Within PET-MAD-S 1.6 (machine-learned potential), intermetallic Ta$_{4}$Cu$_{3}$ [P6/mmm] is found to have a unit-cell volume (Z = 1) of 106.3 Å³.

strontium zirconium oxide (SrZrO$_{3}$) [R3m] was studied in LAK, where its unit-cell volume (hexagonal axes) equals 219.4 Å³, its number of formula units Z equals 3 and its volume per atom equals 14.62 Å³.

manganese copper nitride (Mn$_{3}$CuN) [P-4m2] was studied in DFT (PBE), where its unit-cell volume equals 56.91 Å³ and its number of formula units Z equals 1.

Within r2SCAN meta-GGA, TaVN2 [Imm2] is found to have a unit-cell volume (Z = 2) of 78.14 Å³ and a volume per atom of 9.768 Å³.

cadmium mercury telluride (CdHg$_{4}$Te$_{5}$) [Imm2] was studied in r2SCAN meta-GGA, where its unit-cell volume equals 709.3 Å³ and its number of atoms in the cell equals 20.

Sb2Se2Te [R3m] was studied in PBE+D3(BJ), where its unit-cell volume (hexagonal axes) equals 417.8 Å³ and its number of atoms in the cell equals 15.

zirconium nitride (ZrN) [P6$_{3}$/mmc] was studied in PET-OMat-S (machine-learned potential), where its unit-cell volume (Z = 2) equals 48.60 Å³ and its volume per atom equals 12.15 Å³.

Within r2SCAN meta-GGA, Y2Ge [I212121] is found to have a unit-cell volume of 4089 Å³, a number of formula units Z of 52 and a volume per atom of 26.21 Å³.

Na6 Si1 Te1 [Pmmm] was studied in DFT (PBEsol), where its unit-cell volume equals 297.2 Å³ and its number of atoms in the cell equals 8.

Within vdW-DF-cx, BaTiO3 [R-3] is found to have a unit-cell volume (hexagonal axes) of 428.0 Å³ and a number of atoms in the cell of 30.

AuGe2SiP4 [Fmm2] was studied in SevenNet-0 (machine-learned potential), where its unit-cell volume (Z = 4) equals 673.0 Å³.

Within DFT (PBE), As1 O1 Rh1 [P2$_{1}$3] is found to have a unit-cell volume (12 atoms) of 164.2 Å³.